First-principles data

Q: What does r²SCAN give for Ag3NbS4 (Pmn21)?
A: The bulk-to-shear modulus ratio is 5.60, the longitudinal elastic wave velocity (v<sub>l</sub>) is 3.69 km/s, the speed of sound (transverse waves) is 1.40 km/s, the average speed of sound is 1.59 km/s, the T<sub>Debye</sub> is 165 K and the κ<sub>min</sub> is 0.44 W m-1 K-1.

Q: What does GGA-PBEsol give for the (100) surface of TiTa2Si2 (P4/mbm) (13.2 Å film)?
A: The electron work function is 4.4 eV.

Task: estimate the r2SCAN+rVV10 result for C4H4Br2O4 (P21/c).
Answer: C 2p electron count per atom (filled states) 2.2, C 2p-band center vs. VBM (occupied states) -5.60 eV, H 1s electron count per atom (filled states) 0.5, H 1s-band center vs. VBM (occupied states) -6.61 eV, O 2p electron count per atom (filled states) 4.6 and O 2p-band center vs. VBM (occupied states) -3.95 eV

Q: What does r2SCAN+rVV10 give for monoclinic NaSr<sub>3</sub>AlAs<sub>2</sub>Se<sub>2</sub> (No. 10)?
A: The density is 4.20 g cm⁻³, the energy relative to competing phases is 24 meV atom⁻¹ and the cohesive energy of the solid is 4.04 eV atom⁻¹.

Q: What does r²SCAN give for NaAlMo2O8 (C2/c)?
A: The distance between the nearest molybdenum and oxygen atoms is 1.72 Å, the distance between the nearest aluminum and oxygen atoms is 1.88 Å and the distance between the nearest sodium and oxygen atoms is 2.37 Å.

Task: estimate the r²SCAN result for tetragonal ThV<sub>2</sub>Si<sub>2</sub>C (No. 123).
Answer: ΔE<sub>f</sub> -0.7 eV atom⁻¹

Q: What does r²SCAN give for orthorhombic SrScPO (No. 26)?
A: The Sc 3d electron count per atom (filled states) is 1.5, the Sc 3d-band center vs. VBM (occupied states) is -2.74 eV, the P 3p electron count per atom (filled states) is 4.6, the P 3p-band center vs. VBM (occupied states) is -1.21 eV, the O 2p electron count per atom (filled states) is 5.1 and the O 2p-band center vs. VBM (occupied states) is -3.98 eV.

Task: estimate the r2SCAN+rVV10 result for C13H22N2O (P-1).
Answer: electron effective mass m* 13.00 mₑ

Q: What does r²SCAN give for La3ScIn12 (P4/mmm)?
A: The interband contribution to ε<sub>2</sub> at 3 eV is 8.2 and the interband contribution to ε<sub>2</sub> at 5 eV is 7.8.

Task: estimate the r2SCAN+U result for monoclinic SrW<sub>2</sub>O<sub>6</sub> (No. 12).
Answer: saturation magnetic polarisation J<sub>s</sub> 0.18 T

Task: estimate the r²SCAN result for trigonal MgInGaF<sub>6</sub> (No. 149).
Answer: distance between the nearest gallium and fluorine atoms 1.90 Å, distance between the nearest magnesium and fluorine atoms 1.99 Å and distance between the nearest indium and fluorine atoms 2.76 Å

Task: estimate the GAM result for tetragonal NiSi (No. 141).
Answer: near-Fermi-level density of states (DOS, window half-width ≈ 0.2 eV) 0.480 states/eV per atom and mean carrier speed at the Fermi energy 4.397 10⁵ m/s